{"compound": "CaLaAuCu", "space_group": "F-43m", "method": "PET-OMAD-S (machine-learned potential)", "cell volume [Å³]": 376.7, "number of atoms in the cell": 16}
{"compound": "MgCd₂ZnSe₄", "space_group": "I4̄, No. 82", "method": "r2SCAN", "conventional cell volume [Å³]": 423.7, "number of formula units Z": 2}
{"compound": "Fe₂NiH", "space_group": "P3̄m1, No. 164", "method": "r2SCAN", "unit-cell volume (Z = 1) [Å³]": 36.20}
{"compound": "AgRhSe₂", "space_group": "R3̄m, No. 166", "method": "rSCAN", "unit-cell volume (hexagonal axes, Z = 3) [Å³]": 233.1}
{"compound": "Hg₅BeS₃Se₃", "space_group": "P3m1, No. 156", "method": "N12", "unit cell volume [Å³]": 306.1, "number of formula units Z": 1, "volume per atom [Å³]": 25.51}
{"compound": "MnFeCl₄", "space_group": "C2/m, No. 12", "method": "rev-vdW-DF2", "volume of the unit cell [Å³]": 258.6, "number of formula units Z": 2}
{"compound": "CdSiSb₂", "space_group": "P4/mmm, No. 123", "method": "PBEsol", "cell volume V [Å³]": 90.06, "number of atoms in the cell": 4, "volume per atom [Å³]": 22.52}
{"compound": "Ga₂Al₄PNAs₄", "space_group": "Cm, No. 8", "method": "GFN1-xTB (tight binding)", "unit cell volume [Å³]": 485.6, "number of formula units Z": 2, "volume per atom [Å³]": 20.24}
{"compound": "Sr2MgAu", "space_group": "R3m", "method": "r2SCAN", "unit cell volume (hexagonal axes) [Å³]": 449.8, "number of formula units Z": 3, "volume per atom [Å³]": 37.48}
{"compound": "Ho₂AgO₄", "space_group": "Cmce, No. 64", "method": "r2SCAN", "cell volume V [Å³]": 374.9, "number of formula units Z": 4}
{"compound": "W₂Re", "space_group": "Fmmm, No. 69", "method": "EAM (force field)", "unit cell volume [Å³]": 178.3, "number of atoms in the cell": 12, "volume per atom [Å³]": 14.86}
{"compound": "Ti4Se7Te", "space_group": "P3m1", "method": "rVV10", "volume of the conventional unit cell [Å³]": 278.0, "number of formula units Z": 1}
{"compound": "TlInSb₂O₈", "space_group": "C2, No. 5", "method": "r²SCAN+rVV10", "unit cell volume (Z = 2) [Å³]": 300.0}
{"compound": "Ni₅Pt", "space_group": "Cm, No. 8", "method": "r2SCAN", "volume of the unit cell [Å³]": 138.1, "number of formula units Z": 2}
{"compound": "PtGe", "space_group": "P213", "method": "PBEsol", "unit cell volume (Z = 4) [Å³]": 129.8}
{"compound": "pyrite-type lead(IV) oxide", "method": "PBE", "unit cell volume (Z = 4) [Å³]": 162.1, "volume per atom [Å³]": 13.51}
{"compound": "LiNbVF₆", "space_group": "P4₂nm, No. 102", "method": "r2SCAN", "cell volume [Å³]": 220.0, "number of atoms in the cell": 18}
{"compound": "hexagonal gadolinium(III) oxide", "method": "r2SCAN", "unit cell volume (Z = 1) [Å³]": 70.95}
{"compound": "RbKZnO₂", "space_group": "I4mm, No. 107", "method": "LDA", "unit cell volume [Å³]": 201.6, "number of formula units Z": 2}
{"compound": "LaScTa2S8", "space_group": "Cm", "method": "PET-OMat-S (machine-learned potential)", "cell volume V (Z = 2) [Å³]": 591.6}
{"compound": "Hf₂Pd₂In", "space_group": "P4/mbm, No. 127", "method": "r2SCAN", "unit cell volume [Å³]": 189.4, "number of atoms in the cell": 10}
{"compound": "In₂CuMnS₄", "space_group": "Fmm2, No. 42", "method": "MACE-MPA-0 (machine-learned potential)", "unit cell volume [Å³]": 740.4, "number of atoms in the cell": 32, "volume per atom [Å³]": 23.14}
{"compound": "LiCaAlN₂", "space_group": "P2₁/c, No. 14", "method": "r2SCAN", "volume of the conventional unit cell [Å³]": 227.6, "number of atoms in the cell": 20}
{"compound": "Li2Fe3O4(AsO4)", "space_group": "Imm2", "method": "r²SCAN+U", "volume of the conventional unit cell (Z = 2) [Å³]": 282.5, "volume per atom [Å³]": 10.09}